Calculated properties

Task: estimate the hybrid DFT (HSE06) result for tetragonal yttrium gold oxide Y$_{2}$AuO$_{2}$ (I4/mmm).
Answer: bulk modulus 89 GPa

Q: What does r2SCAN with spin–orbit coupling give for electron transport in orthorhombic CaBi$_{2}$ intermetallic (Cmcm) (remark: The undoped crystal's own electrons and holes change the coefficient by 10 μV/K or more up to 10²¹ per cm³ at 300 K, up to 10²¹ at 600 K and up to 10²¹ at 900 K, and the second set's often at heavier doping and lower temperature too. Those values hang on the overlap, and on giving electrons and holes the same relaxation time. r2SCAN can close a real gap)?
A: The S at carrier concentration 1e+18 cm⁻³ and T = 900 K is -36 μV K⁻¹, the S at carrier concentration 1e+19 cm⁻³ and T = 900 K is -36 μV K⁻¹, the S at carrier concentration 1e+20 cm⁻³ and T = 900 K is -36 μV K⁻¹ and the S at carrier concentration 1e+21 cm⁻³ and T = 900 K is -27 μV K⁻¹.